First-principles data

PBEsol+DMFT at 600 K with a fixed double counting gives Co2FeAl [No. 139] (double counting: fixed, kelvin: 600) a magnetic-ion contribution to the states at the poorer edge of the DMFT gap (0 if there is no gap or a wide band sets it) of 0.0 %. PBEsol+DMFT at 600 K with a fixed double counting predicts that ReCo2Pd2 [No. 139] (double counting: fixed, kelvin: 600) has a magnetic-ion contribution to the states at the poorer edge of the DMFT gap (0 if there is no gap or a wide band sets it) of 0.0 %. PBEsol+DMFT at 1200 K with no 4f levels on trivalent Yb predicts that Yb6Ni3Al7O24 [No. 220] (double counting: following, kelvin: 1200) has a magnetic-ion contribution to the states at the poorer edge of the DMFT gap (0 if there is no gap or a wide band sets it) of 47 %. PBEsol+DMFT at 600 K gives K2TcO4 [I4/mmm] (double counting: following, kelvin: 600) a magnetic-ion contribution to the states at the poorer edge of the DMFT gap (0 if there is no gap or a wide band sets it) of 0.0 %.